Simulation summary

cinnabar-type HgSe [P3221], point defect As_Se | r2SCAN+rVV10 with HSE06 band edges (remark: further charges may be stable) | zero-phonon energy for electron capture at a centre of charge 0 1.00 eV | relaxation energy E_rel (electron capture, initial charge 0) 0.27 eV | mean phonon energy of the q → q − 1 electron-capture transition with q = 0 12 meV | lower limit on the Huang–Rhys factor for electron capture by a center of charge 0 22.7 | classical electron capture barrier ΔEb (initial charge 0) 0.49 eV | luminescence band maximum for radiative capture of an electron by the defect with charge 0 0.73 eV
trigonal BaBiSbO6 [P-31c], point defect Vac_Sb | r2SCAN with HSE06 band edges | zero-phonon energy for electron capture at a centre of charge +2 1.94 eV | relaxation energy E_rel (electron capture, initial charge +2) 0.79 eV | mean phonon energy of the q → q − 1 electron-capture transition with q = +2 50 meV | lower limit on the Huang–Rhys factor for electron capture by a center of charge +2 15.9 | classical electron capture barrier ΔEb (initial charge +2) 0.42 eV | luminescence band maximum for radiative capture of an electron by the defect with charge +2 1.15 eV
monoclinic BaIn2O4 [P21/m], point defect In_Ba | r2SCAN with HSE06 band edges (remark: further charges may be stable) | ZPL energy for hole capture by the -1 charge state 2.63 eV | relaxation energy for hole capture in charge state -1 1.11 eV | avg. phonon energy (h⁺ capture at q = -1) 34 meV | lower limit on the Huang–Rhys factor for hole capture by a center of charge -1 32.9 | classical barrier for nonradiative hole capture in charge state -1 0.52 eV | emission maximum assuming radiative hole capture by a center of charge -1 1.52 eV
monoclinic NaY(PO4)F [C2/m], point defect Zr_Y | r2SCAN with HSE06 band edges | ZPL energy for hole capture by the 0 charge state 5.39 eV | relaxation energy for hole capture in charge state 0 1.16 eV | avg. phonon energy (h⁺ capture at q = 0) 86 meV | lower limit on the Huang–Rhys factor for hole capture by a center of charge 0 13.4 | classical barrier for nonradiative hole capture in charge state 0 3.86 eV | emission maximum assuming radiative hole capture by a center of charge 0 4.23 eV
wurtzite CdS, point defect S_i | r2SCAN+rVV10 with HSE06 band edges | zero-phonon energy for electron capture at a centre of charge +1 1.57 eV | relaxation energy E_rel (electron capture, initial charge +1) 0.46 eV | luminescence band maximum for radiative capture of an electron by the defect with charge +1 1.11 eV | 300 K emission peak width (FWHM) for capture of a CBM electron by the +1 charge state 0.39 eV
orthorhombic Sc2Mo3O12, point defect O_i | r2SCAN with HSE06 band edges | ZPL energy for hole capture by the -2 charge state 3.15 eV | relaxation energy for hole capture in charge state -2 1.49 eV | avg. phonon energy (h⁺ capture at q = -2) 43 meV | lower limit on the Huang–Rhys factor for hole capture by a center of charge -2 34.5 | classical barrier for nonradiative hole capture in charge state -2 0.46 eV | emission maximum assuming radiative hole capture by a center of charge -2 1.65 eV
tetragonal Cd2GeSiAs4 [I-4], point defect O_As | r2SCAN+rVV10 with HSE06 band edges | zero-phonon energy for electron capture at a centre of charge 0 0.62 eV | relaxation energy E_rel (electron capture, initial charge 0) 0.41 eV | mean phonon energy of the q → q − 1 electron-capture transition with q = 0 25 meV | lower limit on the Huang–Rhys factor for electron capture by a center of charge 0 16.3 | classical electron capture barrier ΔEb (initial charge 0) 0.03 eV
BaLaAuTeSe2 [Cmcm], Se vacancy | r2SCAN+rVV10 with HSE06 band edges (remark: further charges may be stable) | zero-phonon energy for electron capture at a centre of charge +2 1.40 eV | relaxation energy E_rel (electron capture, initial charge +2) 0.78 eV | mean phonon energy of the q → q − 1 electron-capture transition with q = +2 8 meV | lower limit on the Huang–Rhys factor for electron capture by a center of charge +2 97.7 | classical electron capture barrier ΔEb (initial charge +2) 0.12 eV | luminescence band maximum for radiative capture of an electron by the defect with charge +2 0.61 eV
monoclinic Sr2TiO(PO4)2 [Cc], point defect Ho_Sr, 4a (0, 0.38, 0.5) | r2SCAN with HSE06 band edges (remark: further charges may be stable) | ZPL energy for hole capture by the 0 charge state 3.45 eV | relaxation energy for hole capture in charge state 0 0.94 eV | avg. phonon energy (h⁺ capture at q = 0) 89 meV | lower limit on the Huang–Rhys factor for hole capture by a center of charge 0 10.5 | classical barrier for nonradiative hole capture in charge state 0 1.68 eV | emission maximum assuming radiative hole capture by a center of charge 0 2.51 eV
Bi3(TeO6)(BO3) [P63], F on O's site, site 6c at 0.21 0.75 0.34 | r2SCAN with HSE06 band edges | ZPL energy for hole capture by the -1 charge state 2.19 eV | relaxation energy for hole capture in charge state -1 1.21 eV | avg. phonon energy (h⁺ capture at q = -1) 47 meV | lower limit on the Huang–Rhys factor for hole capture by a center of charge -1 26.0 | classical barrier for nonradiative hole capture in charge state -1 0.20 eV | emission maximum assuming radiative hole capture by a center of charge -1 0.98 eV
γ-Y2Si2O7 [P21/c], point defect Si_i | r2SCAN with HSE06 band edges (remark: further charges may be stable) | zero-phonon energy for electron capture at a centre of charge +4 3.41 eV | relaxation energy E_rel (electron capture, initial charge +4) 1.94 eV | luminescence band maximum for radiative capture of an electron by the defect with charge +4 1.47 eV | 300 K emission peak width (FWHM) for capture of a CBM electron by the +4 charge state 0.80 eV
triclinic Ag2Mo2O7, point defect Ag_i | r2SCAN with HSE06 band edges (remark: further charges may be stable) | ZPL energy for hole capture by the 0 charge state 2.60 eV | relaxation energy for hole capture in charge state 0 0.52 eV | avg. phonon energy (h⁺ capture at q = 0) 69 meV | classical barrier for nonradiative hole capture in charge state 0 2.06 eV | emission maximum assuming radiative hole capture by a center of charge 0 2.08 eV | full width at half maximum of the emission band at room temperature for hole capture at charge 0 0.48 eV
KSnO(PO4) [Pna21], Pr on K's site, site 4a at 0.13 0.78 0.26 | r2SCAN with HSE06 band edges (remark: further charges may be stable) | ZPL energy for hole capture by the 0 charge state 3.46 eV | relaxation energy for hole capture in charge state 0 1.57 eV | avg. phonon energy (h⁺ capture at q = 0) 58 meV | classical barrier for nonradiative hole capture in charge state 0 0.57 eV | emission maximum assuming radiative hole capture by a center of charge 0 1.89 eV | full width at half maximum of the emission band at room temperature for hole capture at charge 0 0.79 eV
ilmenite-type MgGeO3 [R-3], point defect Vac_Mg | r2SCAN with HSE06 band edges (remark: further charges may be stable) | zero-phonon energy for electron capture at a centre of charge -1 3.64 eV | relaxation energy E_rel (electron capture, initial charge -1) 1.31 eV | mean phonon energy of the q → q − 1 electron-capture transition with q = -1 67 meV | lower limit on the Huang–Rhys factor for electron capture by a center of charge -1 19.4 | classical electron capture barrier ΔEb (initial charge -1) 1.04 eV | luminescence band maximum for radiative capture of an electron by the defect with charge -1 2.33 eV
orthorhombic YBO2Se [Cmc21], point defect Se_O, 4a (0, 0.12, 0.52) | r2SCAN with HSE06 band edges | zero-phonon energy for electron capture at a centre of charge +1 2.58 eV | relaxation energy E_rel (electron capture, initial charge +1) 1.06 eV | mean phonon energy of the q → q − 1 electron-capture transition with q = +1 37 meV | lower limit on the Huang–Rhys factor for electron capture by a center of charge +1 28.5 | classical electron capture barrier ΔEb (initial charge +1) 0.54 eV | luminescence band maximum for radiative capture of an electron by the defect with charge +1 1.51 eV
tetragonal Mg2TiO4 [P4122], point defect Mg_i | r2SCAN with HSE06 band edges (remark: further charges may be stable) | ZPL energy for hole capture by the +1 charge state 4.00 eV | relaxation energy for hole capture in charge state +1 1.02 eV | avg. phonon energy (h⁺ capture at q = +1) 73 meV | lower limit on the Huang–Rhys factor for hole capture by a center of charge +1 13.9 | classical barrier for nonradiative hole capture in charge state +1 2.17 eV | emission maximum assuming radiative hole capture by a center of charge +1 2.98 eV